| Formula | Symmetry | Theory | Remark | Result |
|---|---|---|---|---|
| CoNi3Cu2 | P-3m1 | r2SCAN meta-GGA | - | conventional cell volume (Z = 2) 130.8 Å³ |
| Ta3C2 | P6_3/mmc, hexagonal | r2SCAN meta-GGA | - | cell volume V (Z = 2) 127.4 Å³ |
| B2 MnPt | Pm-3m, cubic | MACE-MPA-0 (machine-learned potential) | not the ground state | cell volume 30.23 Å³; number of formula units Z 1 |
| K2NbBr4I2 | I4/mmm, tetragonal | PET-OMat-S (machine-learned potential) | - | volume of the unit cell 675.8 Å³; number of atoms in the cell 18 |
| RbInSn2Te6 | P1, triclinic | r2SCAN+rVV10 | - | unit-cell volume 387.9 Å³; number of formula units Z 1 |
| Ra4Sr2Se3S3 | C2 | GGA-PBEsol | - | volume of the conventional unit cell (24 atoms) 810.1 Å³ |
| Ca2FeB2O6 | P2_1/c, monoclinic | PBE+U | - | cell volume V 264.2 Å³; number of atoms in the cell 22 |
| InB4AsSb4 | R3m, rhombohedral | r2SCAN meta-GGA | - | unit cell volume (hexagonal axes) 617.0 Å³; number of formula units Z 3; volume per atom 20.57 Å³ |
| Ti3TaSi4 | Pmmm, orthorhombic | GGA-PBEsol | - | unit-cell volume 115.9 Å³; number of atoms in the cell 8 |
| Al3PSb2 | P3m1, trigonal | HISS+SOC | - | unit cell volume 311.1 Å³; number of atoms in the cell 12 |
| MnAsO3 | R3m | GGA-PBEsol | - | unit cell volume (hexagonal axes, Z = 3) 187.4 Å³ |
| SrNi2As2 | P-3m1, trigonal | TM | - | unit cell volume 94.18 Å³; number of formula units Z 1 |
| K3VS4 | I-43m, cubic | r2SCAN+rVV10 | - | volume of the unit cell (Z = 2) 433.1 Å³ |
| ordered Rb0.5Na0.5ZnSb | P-3m1, trigonal | GAM | - | unit cell volume 195.9 Å³; number of atoms in the cell 6; volume per atom 32.64 Å³ |
| hexagonal Na3P | P63/mmc | BLYP | - | volume of the unit cell (Z = 2) 194.9 Å³ |
| CdSnBiSb | Cm, monoclinic | PET-OMAD-S (machine-learned potential) | - | cell volume V 287.4 Å³; number of atoms in the cell 8; volume per atom 35.93 Å³ |
| GaAl4P3As2 | R3m | GGA-PBEsol | - | cell volume (hexagonal axes) 641.1 Å³; number of atoms in the cell 30 |
| SiGe | Iba2, orthorhombic | GFN1-xTB (tight binding) | - | unit-cell volume 340.6 Å³; number of formula units Z 8; volume per atom 21.29 Å³ |
| BaGaThN3 | P2_1/m, monoclinic | r2SCAN meta-GGA | - | unit cell volume (12 atoms) 227.0 Å³ |
| V2GaGe | P6_3/mmc, hexagonal | GGA-PBEsol | - | unit cell volume 122.0 Å³; number of formula units Z 2 |
| rock-salt CaTe | - | MS2 | - | cell volume V (Z = 4) 259.4 Å³; volume per atom 32.43 Å³ |
| Y2Ni3CuSn4 | P-4m2, tetragonal | r2SCAN meta-GGA | - | cell volume V 192.9 Å³; number of atoms in the cell 10; volume per atom 19.29 Å³ |
| Mo3Ru | Pm-3n | GGA-PBEsol | - | cell volume 119.7 Å³; number of atoms in the cell 8; volume per atom 14.96 Å³ |
| CsMgI3 | P6_3/mmc, hexagonal | r2SCAN+rVV10 | - | unit cell volume (Z = 2) 400.7 Å³ |
| Al3NPSb | Cm, monoclinic | GGA-PBEsol | - | volume of the unit cell (12 atoms) 220.4 Å³ |
| Tl2VO3 | I4mm, tetragonal | r2SCAN+rVV10 | - | volume of the unit cell (12 atoms) 206.2 Å³; volume per atom 17.18 Å³ |
| Ti3Co5 | Im-3m | SevenNet-l3i5 (machine-learned potential) | - | unit cell volume 196.4 Å³; number of formula units Z 2; volume per atom 12.27 Å³ |
| FeCoPt6Ni4 | I4/mmm, tetragonal | MACE-MPA-0 (machine-learned potential) | - | unit cell volume (24 atoms) 325.6 Å³ |
| Cs2RbTaS2Se2 | Fmm2, orthorhombic | HSE06 hybrid DFT | - | unit cell volume 1238 Å³; number of formula units Z 4; volume per atom 38.68 Å³ |
| KLi6BiO6 | R-3m | PET-OMAD-S+D3(BJ) (machine-learned potential) | - | unit cell volume (hexagonal axes) 429.3 Å³; number of atoms in the cell 42; volume per atom 10.22 Å³ |
| Cu4P3Te4 | P-1, triclinic | PET-OMAD-S (machine-learned potential) | - | unit cell volume 477.9 Å³; number of atoms in the cell 22; volume per atom 21.72 Å³ |
| La2Ga2AlAs5 | I-4m2 | DFT-LDA | - | unit cell volume (20 atoms) 555.8 Å³; volume per atom 27.79 Å³ |